First-principles data

[r2SCAN meta-GGA] rhombohedral La2ScAl3 [R-3m, rhombohedral]: bare intraband plasma frequency ħω_p = 2.70 eV, minimum unscreened plasma energy over polarizations = 2.20 eV, lowest-energy plasmon = 12.57 eV, plasmonic quality factor −ε_1/ε_2 at 633 nm = 0.28, solar absorptance of an opaque sample = 37 %, luminous transmittance T_lum for a 10 nm thin film = 22 %
[r2SCAN meta-GGA] Rh4Zn3Ge [R-3m]: bare intraband plasma frequency ħω_p = 5.59 eV, minimum unscreened plasma energy over polarizations = 5.41 eV, lowest-energy plasmon = 19.15 eV, solar absorptance of an opaque sample = 43 %, luminous transmittance T_lum for a 10 nm thin film = 25 %, spectral extent of optical hyperbolicity = 0.00 eV
[r2SCAN meta-GGA] L12 VPd3: bare intraband plasma frequency ħω_p = 3.74 eV, lowest-energy plasmon = 8.59 eV, plasmonic quality factor −ε_1/ε_2 at 633 nm = 0.11, solar absorptance of an opaque sample = 36 %, luminous transmittance T_lum for a 10 nm thin film = 16 %, interband ε_2 averaged over 800–2500 nm = 50
[r2SCAN meta-GGA] trigonal SrCaCu2Zn2 [P-3m1, trigonal]: bare intraband plasma frequency ħω_p = 5.72 eV, minimum unscreened plasma energy over polarizations = 3.78 eV, lowest-energy plasmon = 7.28 eV, plasmonic quality factor −ε_1/ε_2 at 633 nm = 1.5, solar absorptance of an opaque sample = 27 %, luminous transmittance T_lum for a 10 nm thin film = 44 %
[r2SCAN meta-GGA] orthorhombic CaAuZn3 [Cmcm, orthorhombic]: bare intraband plasma frequency ħω_p = 6.00 eV, minimum unscreened plasma energy over polarizations = 5.61 eV, lowest-energy plasmon = 10.85 eV, plasmonic quality factor −ε_1/ε_2 at 633 nm = 1.4, solar absorptance of an opaque sample = 21 %, luminous transmittance T_lum for a 10 nm thin film = 31 %
[r2SCAN meta-GGA] Zr2Ir2Ga [Immm]: bare intraband plasma frequency ħω_p = 4.38 eV, minimum unscreened plasma energy over polarizations = 3.34 eV, lowest-energy plasmon = 14.07 eV, plasmonic quality factor −ε_1/ε_2 at 633 nm = 0.04, solar absorptance of an opaque sample = 44 %, luminous transmittance T_lum for a 10 nm thin film = 36 %
[r2SCAN meta-GGA] CaLaZnAl [F-43m]: bare intraband plasma frequency ħω_p = 3.54 eV, lowest-energy plasmon = 11.69 eV, solar absorptance of an opaque sample = 40 %, luminous transmittance T_lum for a 10 nm thin film = 18 %, interband ε_2 averaged over 800–2500 nm = 28
[r2SCAN meta-GGA] hexagonal Co6RhIr [P-6m2, hexagonal]: bare intraband plasma frequency ħω_p = 5.27 eV, minimum unscreened plasma energy over polarizations = 5.16 eV, plasmonic quality factor −ε_1/ε_2 at 633 nm = 0.15, solar absorptance of an opaque sample = 33 %, luminous transmittance T_lum for a 10 nm thin film = 10 %, spectral extent of optical hyperbolicity = 0.00 eV
[r2SCAN meta-GGA] hexagonal Ti6AlSb2 [P-62m, hexagonal]: bare intraband plasma frequency ħω_p = 1.47 eV, minimum unscreened plasma energy over polarizations = 1.08 eV, lowest-energy plasmon = 17.27 eV, solar absorptance of an opaque sample = 45 %, luminous transmittance T_lum for a 10 nm thin film = 28 %, spectral extent of optical hyperbolicity = 0.00 eV
[r2SCAN meta-GGA] hexagonal ScAu4Zn6 [P-6m2, hexagonal]: bare intraband plasma frequency ħω_p = 5.64 eV, minimum unscreened plasma energy over polarizations = 5.32 eV, lowest-energy plasmon = 10.42 eV, plasmonic quality factor −ε_1/ε_2 at 633 nm = 0.81, solar absorptance of an opaque sample = 25 %, luminous transmittance T_lum for a 10 nm thin film = 19 %
[r2SCAN meta-GGA] tetragonal V4WMo4 [I4/mmm, tetragonal]: bare intraband plasma frequency ħω_p = 6.74 eV, minimum unscreened plasma energy over polarizations = 6.39 eV, lowest-energy plasmon = 11.47 eV, plasmonic quality factor −ε_1/ε_2 at 633 nm = 0.06, solar absorptance of an opaque sample = 33 %, luminous transmittance T_lum for a 10 nm thin film = 15 %
[r2SCAN meta-GGA] Pd2PtAu8 [C2/m]: bare intraband plasma frequency ħω_p = 6.10 eV, minimum unscreened plasma energy over polarizations = 5.70 eV, lowest-energy plasmon = 22.61 eV, plasmonic quality factor −ε_1/ε_2 at 633 nm = 0.47, solar absorptance of an opaque sample = 33 %, luminous transmittance T_lum for a 10 nm thin film = 29 %
[r2SCAN meta-GGA] Ba2Au4Ga3Al [P-4m2]: bare intraband plasma frequency ħω_p = 4.39 eV, minimum unscreened plasma energy over polarizations = 3.69 eV, lowest-energy plasmon = 11.00 eV, plasmonic quality factor −ε_1/ε_2 at 633 nm = 0.46, solar absorptance of an opaque sample = 35 %, luminous transmittance T_lum for a 10 nm thin film = 25 %
[r2SCAN meta-GGA] Ni2H [P-3m1]: bare intraband plasma frequency ħω_p = 4.66 eV, minimum unscreened plasma energy over polarizations = 4.11 eV, lowest-energy plasmon = 20.27 eV, plasmonic quality factor −ε_1/ε_2 at 633 nm = 0.53, solar absorptance of an opaque sample = 33 %, luminous transmittance T_lum for a 10 nm thin film = 25 %
[r2SCAN meta-GGA] tetragonal LaPd2AsP [P4/nmm, tetragonal]: bare intraband plasma frequency ħω_p = 4.00 eV, minimum unscreened plasma energy over polarizations = 2.99 eV, lowest-energy plasmon = 15.12 eV, solar absorptance of an opaque sample = 46 %, luminous transmittance T_lum for a 10 nm thin film = 34 %, spectral extent of optical hyperbolicity = 0.00 eV
[r2SCAN+rVV10] monoclinic GaHf2Te4 [C2/m, monoclinic]: bare intraband plasma frequency ħω_p = 2.94 eV, minimum unscreened plasma energy over polarizations = 1.87 eV, lowest-energy plasmon = 0.85 eV, width of the transparency window above the plasmon = 0.00 eV, solar absorptance of an opaque sample = 61 %, luminous transmittance T_lum for a 10 nm thin film = 48 %
[r2SCAN meta-GGA] monoclinic SrGa2Al3 [C2/m, monoclinic]: bare intraband plasma frequency ħω_p = 4.49 eV, minimum unscreened plasma energy over polarizations = 2.03 eV, lowest-energy plasmon = 13.25 eV, plasmonic quality factor −ε_1/ε_2 at 633 nm = 0.17, solar absorptance of an opaque sample = 34 %, luminous transmittance T_lum for a 10 nm thin film = 14 %
[r2SCAN meta-GGA] orthorhombic TbNiAl4 [Cmcm, orthorhombic]: bare intraband plasma frequency ħω_p = 4.33 eV, minimum unscreened plasma energy over polarizations = 2.98 eV, lowest-energy plasmon = 15.76 eV, solar absorptance of an opaque sample = 39 %, luminous transmittance T_lum for a 10 nm thin film = 18 %, spectral extent of optical hyperbolicity = 0.00 eV
[r2SCAN meta-GGA] tetragonal CaNiGe [I4_1md, tetragonal]: bare intraband plasma frequency ħω_p = 3.04 eV, minimum unscreened plasma energy over polarizations = 2.93 eV, lowest-energy plasmon = 13.54 eV, plasmonic quality factor −ε_1/ε_2 at 633 nm = 0.45, solar absorptance of an opaque sample = 43 %
[r2SCAN meta-GGA] tetragonal TiNb2Mn [I4/mmm, tetragonal]: bare intraband plasma frequency ħω_p = 5.05 eV, minimum unscreened plasma energy over polarizations = 3.79 eV, lowest-energy plasmon = 10.44 eV, plasmonic quality factor −ε_1/ε_2 at 633 nm = 0.02, solar absorptance of an opaque sample = 36 %, luminous transmittance T_lum for a 10 nm thin film = 15 %
[r2SCAN meta-GGA] rhombohedral RuRh2Pt [R-3m, rhombohedral]: bare intraband plasma frequency ħω_p = 8.16 eV, minimum unscreened plasma energy over polarizations = 6.29 eV, plasmonic quality factor −ε_1/ε_2 at 633 nm = 1.0, solar absorptance of an opaque sample = 17 %, luminous transmittance T_lum for a 10 nm thin film = 10 %, spectral extent of optical hyperbolicity = 0.00 eV
[r2SCAN meta-GGA] SmCoSi [P4/nmm]: bare intraband plasma frequency ħω_p = 2.33 eV, lowest-energy plasmon = 15.90 eV, solar absorptance of an opaque sample = 50 %, luminous transmittance T_lum for a 10 nm thin film = 29 %, interband ε_2 averaged over 800–2500 nm = 28
[r2SCAN meta-GGA] rhombohedral CoPt3 [R-3m, rhombohedral]: bare intraband plasma frequency ħω_p = 7.20 eV, minimum unscreened plasma energy over polarizations = 4.67 eV, plasmonic quality factor −ε_1/ε_2 at 633 nm = 0.82, solar absorptance of an opaque sample = 25 %, luminous transmittance T_lum for a 10 nm thin film = 20 %, spectral extent of optical hyperbolicity = 0.00 eV
[r2SCAN meta-GGA] trigonal Nb3MoGa2C2 [P3m1, trigonal]: bare intraband plasma frequency ħω_p = 4.12 eV, minimum unscreened plasma energy over polarizations = 1.81 eV, lowest-energy plasmon = 20.22 eV, solar absorptance of an opaque sample = 45 %, luminous transmittance T_lum for a 10 nm thin film = 23 %, spectral extent of optical hyperbolicity = 0.00 eV
[r2SCAN meta-GGA] rhombohedral MgIn(BO3)2 [R-3, rhombohedral]: bare intraband plasma frequency ħω_p = 1.66 eV, minimum unscreened plasma energy over polarizations = 0.61 eV, lowest-energy plasmon = 1.24 eV, width of the transparency window above the plasmon = 0.00 eV, solar absorptance of an opaque sample = 86 %, luminous transmittance T_lum for a 10 nm thin film = 88 %
[r2SCAN meta-GGA] orthorhombic Ca2Ag3Ge [Fmmm, orthorhombic]: bare intraband plasma frequency ħω_p = 3.64 eV, minimum unscreened plasma energy over polarizations = 3.46 eV, lowest-energy plasmon = 8.60 eV, plasmonic quality factor −ε_1/ε_2 at 633 nm = 0.71, solar absorptance of an opaque sample = 37 %, luminous transmittance T_lum for a 10 nm thin film = 38 %
[r2SCAN meta-GGA] orthorhombic LaTa2N4 [Cmcm, orthorhombic]: bare intraband plasma frequency ħω_p = 2.88 eV, minimum unscreened plasma energy over polarizations = 1.34 eV, lowest-energy plasmon = 14.65 eV, interband absorption edge = 0.45 eV, solar absorptance of an opaque sample = 64 %, luminous transmittance T_lum for a 10 nm thin film = 51 %
[r2SCAN meta-GGA] tetragonal Ca2Pt4Ge3Bi [P-4m2, tetragonal]: bare intraband plasma frequency ħω_p = 4.95 eV, minimum unscreened plasma energy over polarizations = 3.50 eV, lowest-energy plasmon = 14.12 eV, plasmonic quality factor −ε_1/ε_2 at 633 nm = 0.68, solar absorptance of an opaque sample = 37 %, luminous transmittance T_lum for a 10 nm thin film = 39 %
[r2SCAN meta-GGA] NiRh3In4 [I4/mmm]: bare intraband plasma frequency ħω_p = 5.05 eV, minimum unscreened plasma energy over polarizations = 4.16 eV, lowest-energy plasmon = 12.11 eV, plasmonic quality factor −ε_1/ε_2 at 633 nm = 0.13, solar absorptance of an opaque sample = 44 %, luminous transmittance T_lum for a 10 nm thin film = 36 %
[r2SCAN meta-GGA] tetragonal NbB2 (niobium diboride) [I4_1/amd, tetragonal]: bare intraband plasma frequency ħω_p = 8.23 eV, minimum unscreened plasma energy over polarizations = 7.89 eV, lowest-energy plasmon = 23.88 eV, plasmonic quality factor −ε_1/ε_2 at 633 nm = 1.6, solar absorptance of an opaque sample = 23 %, luminous transmittance T_lum for a 10 nm thin film = 29 %
[r2SCAN meta-GGA] tetragonal Ba2MgAl3Ge4 [P-4m2, tetragonal]: bare intraband plasma frequency ħω_p = 4.84 eV, minimum unscreened plasma energy over polarizations = 1.01 eV, lowest-energy plasmon = 12.57 eV, solar absorptance of an opaque sample = 45 %, luminous transmittance T_lum for a 10 nm thin film = 22 %, spectral extent of optical hyperbolicity = 0.63 eV
[r2SCAN meta-GGA] Ru2MnAl [Fm-3m]: bare intraband plasma frequency ħω_p = 2.55 eV, lowest-energy plasmon = 20.09 eV, solar absorptance of an opaque sample = 40 %, luminous transmittance T_lum for a 10 nm thin film = 15 %, interband ε_2 averaged over 800–2500 nm = 47